Fe4 Pd3 Pt2 [C2/m] by r2SCAN → energy above hull 26 meV/atom, cohesive energy 4.91 eV/atom, states at Fermi level 0.68 per eV per atom, unenhanced Sommerfeld coefficient 14.40 mJ/(mol K²), density 12.33 g/cm³, formation energy with spin-orbit coupling -0.203 eV/atom
Sr2Au2BiAs [P-6m2] by r2SCAN+rVV10 → energy above hull 42 meV/atom, cohesive energy 3.75 eV/atom, states at Fermi level 0.05 per eV per atom, unenhanced Sommerfeld coefficient 0.72 mJ/(mol K²), density 8.76 g/cm³, formation energy with spin-orbit coupling -0.888 eV/atom
Hf1 Mn1 Si2 [Pbam] by r2SCAN → energy above hull 0.0 meV/atom, cohesive energy 5.35 eV/atom, states at Fermi level 0.23 per eV per atom, unenhanced Sommerfeld coefficient 2.20 mJ/(mol K²), density 8.37 g/cm³, formation energy with spin-orbit coupling -0.615 eV/atom
Cu1 Ga1 Y2 [P21/m] by r2SCAN → energy above hull 29 meV/atom, cohesive energy 4.22 eV/atom, states at Fermi level 0.57 per eV per atom, unenhanced Sommerfeld coefficient 5.40 mJ/(mol K²), density 5.66 g/cm³
Sr2MgAu4Sn3 [P-4m2] by r2SCAN → energy above hull 21 meV/atom, cohesive energy 3.52 eV/atom, states at Fermi level 0.42 per eV per atom, unenhanced Sommerfeld coefficient 9.8 mJ/(mol K²), density 9.06 g/cm³, formation energy with spin-orbit coupling -0.649 eV/atom
fcc Fe [Fm-3m] by r2SCAN → energy above hull 102 meV/atom, cohesive energy 4.56 eV/atom, states at Fermi level 0.76 per eV per atom, unenhanced Sommerfeld coefficient 1.80 mJ/(mol K²), density 7.64 g/cm³; vs observed: cohesive energy 95.2 kcal/mol, or 4.13 eV per atom (γ, standard sublimation enthalpy), density 7.65 g/cm³ (γ, fcc, high-temperature phase); Fe (phase not stated): Sommerfeld coefficient 5 mJ/(mol K²) (1 to 20 K)
Mn1 Ni4 Pt4 [I4/mmm] by r2SCAN → energy above hull 34 meV/atom, cohesive energy 5.19 eV/atom, states at Fermi level 0.73 per eV per atom, unenhanced Sommerfeld coefficient 15.39 mJ/(mol K²), density 15.01 g/cm³, formation energy with spin-orbit coupling -0.229 eV/atom
Mn4 S8 Y1 [R-3m] by r2SCAN → energy above hull 66 meV/atom, cohesive energy 4.23 eV/atom, states at Fermi level 0.46 per eV per atom, unenhanced Sommerfeld coefficient 14.0 mJ/(mol K²), density 3.44 g/cm³
Al4 La1 Y5 [P4/mmm] by r2SCAN → energy above hull 48 meV/atom, cohesive energy 4.24 eV/atom, states at Fermi level 0.52 per eV per atom, unenhanced Sommerfeld coefficient 12.3 mJ/(mol K²), density 4.43 g/cm³
Ce2S5 [P42/nmc] by r2SCAN → energy above hull 43 meV/atom, cohesive energy 4.98 eV/atom, states at Fermi level 0.86 per eV per atom, unenhanced Sommerfeld coefficient 14.28 mJ/(mol K²), density 5.08 g/cm³
Al19 Ni5 U3 [Cmcm] by r2SCAN → energy above hull 0.0 meV/atom, cohesive energy 4.43 eV/atom, states at Fermi level 0.34 per eV per atom, unenhanced Sommerfeld coefficient 21.9 mJ/(mol K²), density 5.80 g/cm³, formation energy with spin-orbit coupling -0.436 eV/atom
Cu1 In1 Ni1 Pt1 [F-43m] by r2SCAN → energy above hull 119 meV/atom, cohesive energy 4.35 eV/atom, states at Fermi level 0.45 per eV per atom, unenhanced Sommerfeld coefficient 4.20 mJ/(mol K²), density 12.67 g/cm³, formation energy with spin-orbit coupling -0.183 eV/atom